Computed values

| crystal | space group | theory | result |
|---|---|---|---|
| Zr4CON2 | P2/m | r²SCAN | stiffness coefficient c<sub>44</sub> 159 GPa; stiffness coefficient c<sub>55</sub> 160 GPa; stiffness coefficient c<sub>66</sub> 140 GPa; stiffness coefficient c<sub>15</sub> -35.4 GPa; stiffness coefficient c<sub>25</sub> 34.9 GPa; stiffness coefficient c<sub>35</sub> 1.0 GPa |
| MnZn<sub>2</sub>Te<sub>3</sub> | Cc | r2SCAN+rVV10 and PBEsol+U | stiffness coefficient c<sub>11</sub> 79.3 GPa; stiffness coefficient c<sub>12</sub> 36.9 GPa; stiffness coefficient c<sub>13</sub> 30.9 GPa; stiffness coefficient c<sub>22</sub> 79.3 GPa; stiffness coefficient c<sub>23</sub> 30.9 GPa; stiffness coefficient c<sub>33</sub> 82.2 GPa |
| CrCuO<sub>4</sub> | Imma | r2SCAN+rVV10 | stiffness coefficient c<sub>44</sub> 12.2 GPa; stiffness coefficient c<sub>55</sub> 43.3 GPa; stiffness coefficient c<sub>66</sub> 35.3 GPa |
| CuPt<sub>6</sub>Ba<sub>2</sub>Si | R-3m | r²SCAN | stiffness coefficient c<sub>11</sub> 190 GPa; stiffness coefficient c<sub>12</sub> 93.1 GPa; stiffness coefficient c<sub>13</sub> 92.2 GPa; stiffness coefficient c<sub>33</sub> 167 GPa; stiffness coefficient c<sub>44</sub> 25.4 GPa; stiffness coefficient c<sub>14</sub> -4.9 GPa |
| Pt<sub>6</sub>Co<sub>2</sub>V | Fmmm | r²SCAN | stiffness coefficient c<sub>11</sub> 342 GPa; stiffness coefficient c<sub>12</sub> 175 GPa; stiffness coefficient c<sub>13</sub> 218 GPa; stiffness coefficient c<sub>22</sub> 345 GPa; stiffness coefficient c<sub>23</sub> 175 GPa; stiffness coefficient c<sub>33</sub> 340 GPa |
| ZrPtBa<sub>2</sub>O<sub>6</sub> | Fm-3m | r²SCAN | stiffness coefficient c<sub>11</sub> 340 GPa; stiffness coefficient c<sub>12</sub> 91.4 GPa; stiffness coefficient c<sub>44</sub> 82.2 GPa |
| IrLa<sub>2</sub>Si<sub>2</sub> | C2/m | r²SCAN | stiffness coefficient c<sub>44</sub> 38.8 GPa; stiffness coefficient c<sub>55</sub> 42.4 GPa; stiffness coefficient c<sub>66</sub> 32.6 GPa; stiffness coefficient c<sub>15</sub> -9.0 GPa; stiffness coefficient c<sub>25</sub> -2.7 GPa; stiffness coefficient c<sub>35</sub> -30.8 GPa |
| AuSc | P2<sub>1</sub>/m | r²SCAN | stiffness coefficient c<sub>46</sub> -2.3 GPa |
| tetragonal ErCo4B4 | P42/nmc | r²SCAN | stiffness coefficient c<sub>11</sub> 444 GPa; stiffness coefficient c<sub>12</sub> 158 GPa; stiffness coefficient c<sub>13</sub> 117 GPa; stiffness coefficient c<sub>33</sub> 491 GPa; stiffness coefficient c<sub>44</sub> 75.0 GPa; stiffness coefficient c<sub>66</sub> 153 GPa |
| C<sub>4</sub>H<sub>16</sub>Cl<sub>2</sub>CuN<sub>4</sub>O<sub>8</sub> | P-1 | r2SCAN+rVV10 | stiffness coefficient c<sub>45</sub> 1.7 GPa; stiffness coefficient c<sub>46</sub> -1.0 GPa; stiffness coefficient c<sub>56</sub> 4.6 GPa |
| OsSbTe | P2<sub>1</sub>/c | r²SCAN | stiffness coefficient c<sub>11</sub> 243 GPa; stiffness coefficient c<sub>12</sub> 71.0 GPa; stiffness coefficient c<sub>13</sub> 67.1 GPa; stiffness coefficient c<sub>22</sub> 302 GPa; stiffness coefficient c<sub>23</sub> 59.5 GPa; stiffness coefficient c<sub>33</sub> 254 GPa |
| SnInNi<sub>3</sub>S<sub>2</sub> | R-3m | r²SCAN | stiffness coefficient c<sub>11</sub> 124 GPa; stiffness coefficient c<sub>12</sub> 60.4 GPa; stiffness coefficient c<sub>13</sub> 54.7 GPa; stiffness coefficient c<sub>33</sub> 136 GPa; stiffness coefficient c<sub>44</sub> 43.4 GPa; stiffness coefficient c<sub>14</sub> -7.7 GPa |